{"formula": "H6K2LiNi", "sg": "Fm-3m, No. 225", "xc": "PBE", "unit-cell volume [Å³]": 470.0, "number of atoms in the cell": 40, "volume per atom [Å³]": 11.75}
{"formula": "BrCo2P", "sg": "P-6m2, No. 187", "xc": "r2SCAN", "unit-cell volume (Z = 1) [Å³]": 56.88}